Simulation summary

r2SCAN+rVV10 predicts that Co3 Ni1 S4 (P-3m1) has a cell volume of 673.0 Å³ and a number of atoms in the cell of 48.